Computed values

With r2SCAN+rVV10, we obtain for Fm-3m Rh(111) on Pnma SrV2O6(001) a shortest distance across of 2.02 Å and an interface dipole of 0.62 eV.
With r2SCAN+rVV10, we obtain for a film of Sb2Te (0001) on KLaO2 (10-14), coincidence cell 2 a shortest distance across of 3.09 Å and an interface dipole of 0.800 eV.
Calculations on a film of Mo2N (001) on SnF4 (001) with r2SCAN+rVV10 yield a shortest distance across of 2.13 Å and an interface dipole of -3.10 eV.
With r2SCAN+rVV10, we obtain for a film of trigonal SiO2 (10-10) on AgInS2 (101) a shortest distance across of 1.98 Å.
With r2SCAN+rVV10, we obtain for a film of Cu3Al (001) on ZrS2 (0001) a shortest distance across of 2.32 Å and an interface dipole of -0.69 eV.
Calculations on a film of VN (100) on InP (110), coincidence cell 2 with r2SCAN+rVV10 yield a shortest distance across of 2.58 Å and an interface dipole of -0.962 eV.
With r2SCAN+rVV10, we obtain for a film of Zr2InN (0001) on zinc-blende BN (110) a shortest distance across of 2.14 Å and an interface dipole of -0.624 eV.
Calculations on a film of ScPt (110) on tetragonal PbTiO3 (100) with r2SCAN+rVV10 yield a shortest distance across of 2.00 Å and an interface dipole of 0.0798 eV.
With r2SCAN+rVV10, we obtain for a film of WSi2 (001) on Cu2MgSiS4 (110) a shortest distance across of 2.26 Å and an interface dipole of 0.62 eV.
With r2SCAN+rVV10, we obtain for a film of Ac (111) on Zn3Mo2O9 (001) a shortest distance across of 2.28 Å and an interface dipole of -1.40 eV.
Calculations on I41md NbAs(001) on Aea2 Si2CN4(100) with r2SCAN+rVV10 yield a shortest distance across of 2.09 Å.
With r2SCAN+rVV10, we obtain for a film of LiGa (110) on cubic CdSe (110) a shortest distance across of 2.58 Å and an interface dipole of 0.123 eV.